Ag2Cu3NiSn2 in Pm, No. 6
functional: GGA-PBEsol
conventional cell volume (Z = 1): 120.5 Å³
volume per atom: 15.06 Å³

Pt3Tl2Se2 in R-3m, No. 166
functional: r²SCAN
conventional cell volume (hexagonal axes, Z = 3): 474.8 Å³
volume per atom: 22.61 Å³

C20H12N4S4 in P-1, No. 2
functional: r²SCAN+rVV10
conventional cell volume (80 atoms): 924.8 Å³

NiPdGe in P6_3/mmc, No. 194
functional: GGA-PBEsol
conventional cell volume (6 atoms): 78.00 Å³